monoclinic cesium auride (CsAu) [C2/c] was studied in HSE06, where its theoretical Eg^dir equals 1.63 eV.
monoclinic ordered SrI₁.₅Br₀.₅ [P2₁] was studied in r2SCAN+rVV10, where its ε(0) equals 9.
tetragonal K₂MgSnSe₄ (potassium magnesium tin selenide) [I4̄2m] was studied in HSEsol, where its atomic volume equals 27 A^3/atom.
trigonal HfMoO₄(TeO₃) [P3] was studied in r2SCAN+D4, where its exfoliation energy equals 25.8 meV Å⁻².
A Te-on-As substitution (Te(As)) (site 2 of 5) in monoclinic ordered In₀.₆Al₀.₄As [Cm] (1 in every 15 substituted) was studied in PBE (remark: doubtful: it includes the strain energy of another functional's geometry), where its substitution energy E_sub equals 0.7 eV.
Within PBE, a S-on-N substitution (S(N)) (site 5 of 6) in trigonal GaAl₂N₃ (gallium aluminum nitride) [P3m1] (1 in every 24 substituted) (remark: doubtful: the moment doesn't fit the electron count, so bands are partly filled on this k-mesh) is found to have a total magnetic moment per cell of 0.875 Bohr magnetons and a maximum spin magnetic moment on a single atom of 0.041 Bohr magnetons.
Within r2SCANh, monoclinic Cu₃Al₂GaO₆ (copper aluminum gallium oxide) [C2/m] is found to have a theoretical band gap of 2.9 eV.
tetragonal Ba₂AgOsO₆ (barium silver osmium oxide) [I4/m] was studied in r2SCAN, where its mass per unit volume equals 7.47 g/cm^3, its E_compound − E_competing phases equals 40 meV per atom and its cohesive energy (E_coh) equals 5.08 eV per atom.